First-principles data

[r2SCAN] CsF₆Ni₂ (space group Fd-3m): energy above the convex hull = 0.0 meV per atom, atomisation energy per atom = 4.10 eV atom⁻¹, D(E_F) = 0.17 per eV per atom, unrenormalised electronic heat capacity coefficient = 3.60 mJ/(mol K²), density ρ = 4.68 g/cm3
[r2SCAN] Co₂Sc₂Si (space group C2/c): energy above the convex hull = 80 meV per atom, atomisation energy per atom = 4.94 eV atom⁻¹, D(E_F) = 0.46 per eV per atom, unrenormalised electronic heat capacity coefficient = 5.35 mJ/(mol K²), density ρ = 5.16 g/cm3
[r2SCAN] MnPdPtSc (space group Pmmm): energy above the convex hull = 37 meV per atom, atomisation energy per atom = 5.15 eV atom⁻¹, D(E_F) = 0.47 per eV per atom, unrenormalised electronic heat capacity coefficient = 4.40 mJ/(mol K²), density ρ = 10.36 g/cm3, ΔH_f (incl. SOC) = -0.881 eV atom⁻¹
[r2SCAN] Ca4PtAg2 (space group R-3m): energy above the convex hull = 94 meV per atom, atomisation energy per atom = 3.26 eV atom⁻¹, D(E_F) = 0.54 per eV per atom, unrenormalised electronic heat capacity coefficient = 8.89 mJ/(mol K²), density ρ = 5.04 g/cm3, ΔH_f (incl. SOC) = -0.421 eV atom⁻¹
[r2SCAN] GeHf₃ (space group P4₂/n): energy above the convex hull = 19 meV per atom, atomisation energy per atom = 6.26 eV atom⁻¹, D(E_F) = 0.76 per eV per atom, unrenormalised electronic heat capacity coefficient = 7.16 mJ/(mol K²), density ρ = 12.47 g/cm3, ΔH_f (incl. SOC) = -0.520 eV atom⁻¹
[r2SCAN] Fe3Pt (space group Cmcm): energy above the convex hull = 41 meV per atom, atomisation energy per atom = 5.08 eV atom⁻¹, D(E_F) = 0.61 per eV per atom, unrenormalised electronic heat capacity coefficient = 5.76 mJ/(mol K²), density ρ = 11.56 g/cm3, ΔH_f (incl. SOC) = -0.164 eV atom⁻¹
[r2SCAN] CoGa₃Rh₄ (space group Pmmm): energy above the convex hull = 16 meV per atom, atomisation energy per atom = 4.94 eV atom⁻¹, D(E_F) = 0.29 per eV per atom, unrenormalised electronic heat capacity coefficient = 5.52 mJ/(mol K²), density ρ = 10.57 g/cm3
[r2SCAN] GaIn₅Mg₄ (space group P4/mmm): energy above the convex hull = 42 meV per atom, atomisation energy per atom = 2.25 eV atom⁻¹, D(E_F) = 0.37 per eV per atom, unrenormalised electronic heat capacity coefficient = 8.8 mJ/(mol K²), density ρ = 5.46 g/cm3
[r2SCAN] BiCaRh (space group Pnma): energy above the convex hull = 21 meV per atom, atomisation energy per atom = 3.92 eV atom⁻¹, D(E_F) = 0.51 per eV per atom, unrenormalised electronic heat capacity coefficient = 3.60 mJ/(mol K²), density ρ = 8.43 g/cm3, ΔH_f (incl. SOC) = -0.609 eV atom⁻¹
[r2SCAN] Ag5Au6Ga (space group Cmmm): energy above the convex hull = 27 meV per atom, atomisation energy per atom = 3.22 eV atom⁻¹, D(E_F) = 0.30 per eV per atom, unrenormalised electronic heat capacity coefficient = 8.4 mJ/(mol K²), density ρ = 14.36 g/cm3, ΔH_f (incl. SOC) = -0.073 eV atom⁻¹
[r2SCAN] CaCu₂Zn₃ (space group P6/mmm): energy above the convex hull = 0.0 meV per atom, atomisation energy per atom = 2.62 eV atom⁻¹, D(E_F) = 0.39 per eV per atom, unrenormalised electronic heat capacity coefficient = 5.58 mJ/(mol K²), density ρ = 6.26 g/cm3
[r2SCAN] Au₃Cu₁₂Pt (space group P4/mmm): energy above the convex hull = 0.0 meV per atom, atomisation energy per atom = 3.99 eV atom⁻¹, D(E_F) = 0.23 per eV per atom, unrenormalised electronic heat capacity coefficient = 8.6 mJ/(mol K²), density ρ = 12.48 g/cm3, ΔH_f (incl. SOC) = -0.084 eV atom⁻¹
[r2SCAN] HfIr₄Y₃ (space group P4/mmm): energy above the convex hull = 3 meV per atom, atomisation energy per atom = 6.81 eV atom⁻¹, D(E_F) = 0.39 per eV per atom, unrenormalised electronic heat capacity coefficient = 7.36 mJ/(mol K²), density ρ = 13.05 g/cm3, ΔH_f (incl. SOC) = -0.889 eV atom⁻¹
[r2SCAN] Ni₅SbSc (space group P4/mmm): energy above the convex hull = 209 meV per atom, atomisation energy per atom = 4.48 eV atom⁻¹, D(E_F) = 0.18 per eV per atom, unrenormalised electronic heat capacity coefficient = 3.01 mJ/(mol K²), density ρ = 7.92 g/cm3, ΔH_f (incl. SOC) = -0.212 eV atom⁻¹
[r2SCAN] Zr3C2 (space group C2/m): energy above the convex hull = 0.0 meV per atom, atomisation energy per atom = 7.34 eV atom⁻¹, D(E_F) = 0.38 per eV per atom, unrenormalised electronic heat capacity coefficient = 4.45 mJ/(mol K²), density ρ = 6.28 g/cm3
[r2SCAN] Ir₉PtV₂ (space group P4/mmm): energy above the convex hull = 34 meV per atom, atomisation energy per atom = 6.93 eV atom⁻¹, D(E_F) = 0.76 per eV per atom, unrenormalised electronic heat capacity coefficient = 21.4 mJ/(mol K²), density ρ = 19.98 g/cm3, ΔH_f (incl. SOC) = -0.340 eV atom⁻¹